Computed values

[r²SCAN+rVV10] Lu3ScAu4Sn4 (P-43m, cubic): cell volume (12 atoms) = 279.7 Å³, volume per atom = 23.31 Å³
[HISS] Sc2HfN2 (Immm, orthorhombic): cell volume (Z = 2) = 137.9 Å³